| Formula | Symmetry | Case | Theory | Result |
|---|---|---|---|---|
| Y2Ni2Sn | - | slab model of the (010) surface, around 11 Å in thickness | HSE06 | density of states within about 0.2 eV of the Fermi level 0.476 states/eV per atom |
| rhombohedral TiMo7 | R-3m | - | r2SCAN | states at the Fermi level 0.48 per eV per atom |